When HfCo4Pt [F-43m] is calculated with LDA, the net spin moment is 0.93 Bohr magnetons per atom.